Calculated properties

Q: What does r2SCAN meta-GGA give for HfY2O5 (No. 62)?
A: The mean Bader charge (Y) is 2.25 e, the mean Bader charge (Hf) is 2.68 e and the mean Bader charge (O) is -1.44 e.

Q: What does r2SCAN meta-GGA give for PdCa3Si3 (No. 63)?
A: The mean Bader charge (Ca) is 1.35 e, the mean Bader charge (Pd) is -1.01 e and the mean Bader charge (Si) is -1.01 e.

Q: What does r2SCAN+rVV10 give for Bi2F7 (No. 11)?
A: The mean Bader charge (Bi) is 2.47 e and the mean Bader charge (F) is -0.71 e.

Q: What does r2SCAN meta-GGA give for Mo3V13 (No. 38)?
A: The mean Bader charge (V) is 0.20 e and the mean Bader charge (Mo) is -0.85 e.

Q: What does r2SCAN meta-GGA give for Ni2Cr (No. 63)?
A: The mean Bader charge (Cr) is 0.72 e and the mean Bader charge (Ni) is -0.36 e.

Q: What does r2SCAN meta-GGA give for Sc4LaS6 (No. 63)?
A: The mean Bader charge (La) is 1.86 e, the mean Bader charge (Sc) is 1.71 e and the mean Bader charge (S) is -1.45 e.

Task: estimate the r2SCAN+rVV10 result for C4H6N7NaO2 (No. 14).
Answer: mean Bader charge (Na) 0.90 e, mean Bader charge (C) 1.03 e, mean Bader charge (O) -1.26 e, mean Bader charge (N) -0.67 e and mean Bader charge (H) 0.37 e

Q: What does r2SCAN meta-GGA give for Sc6Zn2In (Immm)?
A: The mean Bader charge (Sc) is 1.12 e, the mean Bader charge (Zn) is -2.12 e and the mean Bader charge (In) is -2.49 e.

Task: estimate the r2SCAN+U result for lanthanum manganese oxide (No. 194).
Answer: mean Bader charge (La) 2.17 e, mean Bader charge (Mn) 1.75 e and mean Bader charge (O) -1.31 e

Q: What does r2SCAN meta-GGA give for Na2Ru(NO)(NO2)4(OH)·2H2O (C2/m)?
A: The mean Bader charge (Na) is 0.90 e, the mean Bader charge (Ru) is 1.57 e, the mean Bader charge (N) is 0.41 e, the mean Bader charge (H) is 0.61 e and the mean Bader charge (O) is -0.70 e.

Task: estimate the r2SCAN meta-GGA result for terbium(III) phosphate (No. 14).
Answer: mean Bader charge (Tb) 2.33 e, mean Bader charge (P) 3.88 e and mean Bader charge (O) -1.55 e

Task: estimate the r2SCAN meta-GGA result for Mn3MoV2B4 (No. 38).
Answer: mean Bader charge (V) 1.16 e, mean Bader charge (Mo) 0.63 e, mean Bader charge (Mn) 0.39 e and mean Bader charge (B) -1.03 e

Q: What does r2SCAN+rVV10 give for PtSbTe (No. 31)?
A: The mean Bader charge (Pt) is -0.68 e, the mean Bader charge (Sb) is 0.63 e and the mean Bader charge (Te) is 0.05 e.

Q: What does r2SCAN meta-GGA give for Zn4RuTi5 (No. 123)?
A: The mean Bader charge (Ti) is 1.18 e, the mean Bader charge (Ru) is -1.65 e and the mean Bader charge (Zn) is -1.06 e.

Task: estimate the r2SCAN+rVV10 result for Sr8P5Cl (I-4).
Answer: mean Bader charge (Sr) 1.40 e, mean Bader charge (P) -2.05 e and mean Bader charge (Cl) -0.92 e

Task: estimate the r2SCAN+rVV10 result for caesium peroxide (No. 71).
Answer: mean Bader charge (Cs) 0.80 e and mean Bader charge (O) -0.80 e

Task: estimate the r2SCAN meta-GGA result for UCuSn (P63/mmc).
Answer: mean Bader charge (U) 1.37 e, mean Bader charge (Cu) -0.48 e and mean Bader charge (Sn) -0.88 e

Q: What does r2SCAN meta-GGA give for RhFeS4 (No. 14)?
A: The mean Bader charge (Fe) is 0.80 e, the mean Bader charge (Rh) is 0.53 e and the mean Bader charge (S) is -0.33 e.

Q: What does r2SCAN+rVV10 give for C27H20Br2O3 (No. 1)?
A: The mean Bader charge (C) is 0.09 e, the mean Bader charge (H) is 0.07 e, the mean Bader charge (O) is -1.19 e and the mean Bader charge (Br) is -0.11 e.

Q: What does r2SCAN meta-GGA give for SrRh2As2 (I4/mmm)?
A: The mean Bader charge (Sr) is 1.43 e, the mean Bader charge (Rh) is -0.29 e and the mean Bader charge (As) is -0.42 e.

Q: What does r2SCAN meta-GGA give for CsLi2S3H3 (No. 11)?
A: The mean Bader charge (Cs) is 0.85 e, the mean Bader charge (Li) is 0.88 e, the mean Bader charge (H) is -0.03 e and the mean Bader charge (S) is -0.85 e.

Q: What does r2SCAN meta-GGA give for YScAs2 (R-3m)?
A: The mean Bader charge (Y) is 1.81 e, the mean Bader charge (Sc) is 1.70 e and the mean Bader charge (As) is -1.75 e.

Q: What does r2SCAN meta-GGA give for ScCoH3 (Cmcm)?
A: The mean Bader charge (Sc) is 1.74 e, the mean Bader charge (Co) is -0.19 e and the mean Bader charge (H) is -0.52 e.

Task: estimate the r2SCAN meta-GGA result for indium metal (No. 70).
Answer: mean Bader charge (In) 0.00 e

Task: estimate the r2SCAN meta-GGA result for Ti8C4O3 (No. 12).
Answer: mean Bader charge (Ti) 1.57 e, mean Bader charge (C) -2.04 e and mean Bader charge (O) -1.47 e

Task: estimate the r2SCAN+U+rVV10 result for Ag3MoBr2Cl6 (C2/m).
Answer: mean Bader charge (Ag) 0.71 e, mean Bader charge (Mo) 1.81 e, mean Bader charge (Br) -0.31 e and mean Bader charge (Cl) -0.55 e

Task: estimate the r2SCAN meta-GGA result for ScB12H12 (No. 15).
Answer: mean Bader charge (Sc) 1.59 e, mean Bader charge (B) 0.49 e and mean Bader charge (H) -0.63 e

Q: What does r2SCAN meta-GGA give for IrNaK2O4 (No. 82)?
A: The mean Bader charge (K) is 0.84 e, the mean Bader charge (Na) is 0.89 e, the mean Bader charge (Ir) is 1.64 e and the mean Bader charge (O) is -1.05 e.

Task: estimate the r2SCAN meta-GGA result for FeTa6As2 (No. 189).
Answer: mean Bader charge (Ta) 0.73 e, mean Bader charge (Fe) -1.34 e and mean Bader charge (As) -1.52 e

Q: What does r2SCAN meta-GGA give for BiNi2Ca6 (No. 71)?
A: The mean Bader charge (Ca) is 1.18 e, the mean Bader charge (Ni) is -1.91 e and the mean Bader charge (Bi) is -2.21 e.

Q: What does r2SCAN+U give for MnZnTb2O6 (No. 14)?
A: The mean Bader charge (Tb) is 2.20 e, the mean Bader charge (Zn) is 1.37 e, the mean Bader charge (Mn) is 1.98 e and the mean Bader charge (O) is -1.29 e.

Task: estimate the r2SCAN+rVV10 result for NpAgTlSe3 (No. 63).
Answer: mean Bader charge (Tl) 0.61 e, mean Bader charge (Ag) 0.18 e, mean Bader charge (Np) 1.87 e and mean Bader charge (Se) -0.89 e